DFT results

Within r2SCAN, the hafnium molybdenum nitride HfMoN2 in P-6m2, No. 187 is found to have a unit-cell volume of 88.30 Å³ and a number of formula units Z of 2.
Within r2SCAN, Sn2Hg2Ag4SOTe6 in Cm, No. 8 is found to have a unit cell volume of 977.8 Å³, a number of formula units Z of 2 and a volume per atom of 30.56 Å³.
3C-SiC in F-43m, No. 216 was studied in r²SCAN+rVV10, where its unit cell volume (Z = 4) equals 82.37 Å³.
NaCl-type BaO was studied in WC, where its unit cell volume equals 167.9 Å³, its number of atoms in the cell equals 8 and its volume per atom equals 20.99 Å³.